## InNa₂NiO₄ [P2/m, no. 10]
r2SCAN+U results
magnetic moment per atom: 0.12 Bohr magnetons per atom

## Cu2MgSiTe4 [C2]
r2SCAN+rVV10 results
magnetic moment per atom: 0.00 Bohr magnetons per atom

## AgC₄O₁₂Zn₃ [C2, no. 5]
r2SCAN meta-GGA results
magnetic moment per atom: 0.00 Bohr magnetons per atom

## GeSiTi [Fdd2, no. 43]
r2SCAN meta-GGA results
magnetic moment per atom: 0.00 Bohr magnetons per atom

## InPd₈ [I4/mmm, no. 139]
r2SCAN meta-GGA results
magnetic moment per atom: 0.00 Bohr magnetons per atom

## NpO₆RhRu [P3̄1c, no. 163]
r2SCAN+U results
magnetic moment per atom: 0.00 Bohr magnetons per atom

## Fr₅O₆Os [C2/m, no. 12]
r2SCAN meta-GGA results
magnetic moment per atom: 0.08 Bohr magnetons per atom

## Fr2LiGdCl6 [Fm-3m]
r2SCAN+rVV10 results
magnetic moment per atom: 0.70 Bohr magnetons per atom

## O₂PrRb [R3̄m, no. 166]
r2SCAN meta-GGA results
remark: 4f moments left out
magnetic moment per atom: 0.00 Bohr magnetons per atom

## S₂SbSe₂Sn [P3̄m1, no. 164]
r2SCAN+rVV10 results
magnetic moment per atom: 0.00 Bohr magnetons per atom

## Ba₂NpO₆Sr [P2₁/c, no. 14]
r2SCAN+U results
magnetic moment per atom: 0.00 Bohr magnetons per atom

## Ba₂Co₂NP₂ [C2/m, no. 12]
r2SCAN meta-GGA results
magnetic moment per atom: 0.00 Bohr magnetons per atom

## CaO₄Ru [Pbcn, no. 60]
r2SCAN meta-GGA results
magnetic moment per atom: 0.00 Bohr magnetons per atom

## yttrium nickel borocarbide (YNi₂B₂C) [I4/mmm, no. 139]
r2SCAN+rVV10 results
magnetic moment per atom: 0.00 Bohr magnetons per atom

## AuScZnZr [Pmm2, no. 25]
r2SCAN meta-GGA results
magnetic moment per atom: 0.00 Bohr magnetons per atom

## Al₄O₉V₂ [P3̄c1, no. 165]
r2SCAN+U results
magnetic moment per atom: 0.00 Bohr magnetons per atom

## MoS₃SeV [P3m1, no. 156]
HSE06+D3(BJ) results
magnetic moment per atom: 0.16 Bohr magnetons per atom

## Si₇Ti₁₀ [P3̄1m, no. 162]
r2SCAN meta-GGA results
magnetic moment per atom: 0.00 Bohr magnetons per atom

## Fe₈GaGe₂ [Immm, no. 71]
r2SCAN meta-GGA results
magnetic moment per atom: 1.83 Bohr magnetons per atom

## NaPbVF6 [P-31c]
r2SCAN+U results
magnetic moment per atom: 0.22 Bohr magnetons per atom

## AgCu2AsO4 [I4/mcm]
r2SCAN+rVV10 results
magnetic moment per atom: 0.00 Bohr magnetons per atom

## BaCCr [P4/nmm, no. 129]
r2SCAN+rVV10 results
magnetic moment per atom: 0.00 Bohr magnetons per atom

## CuIn₃Y₈ [P6₃mc, no. 186]
r2SCAN meta-GGA results
magnetic moment per atom: 0.00 Bohr magnetons per atom

## Ba2SrZn2P4 [C2/m]
r2SCAN meta-GGA results
magnetic moment per atom: 0.00 Bohr magnetons per atom